Calculated properties

With r²SCAN+U, we obtain for SrNiRuO6 [C2] an average QTAIM charge of Sr of 1.71 e, an average QTAIM charge of Ni of 1.57 e, an average QTAIM charge of Ru of 2.26 e and an average QTAIM charge of O of -0.92 e. Calculations on Ba4Zn3Ga2 [C2/m] with r2SCAN yield an average QTAIM charge of Ba of 0.86 e, an average QTAIM charge of Zn of -0.67 e and an average QTAIM charge of Ga of -0.72 e. Calculations on Nb6VPt [Pm-3] with r2SCAN yield an average QTAIM charge of Nb of 0.35 e, an average QTAIM charge of V of 0.07 e and an average QTAIM charge of Pt of -2.17 e. With r2SCAN, we obtain for Y3AlS6 [Cmc21] an average QTAIM charge of Y of 2.05 e, an average QTAIM charge of Al of 2.35 e and an average QTAIM charge of S of -1.42 e.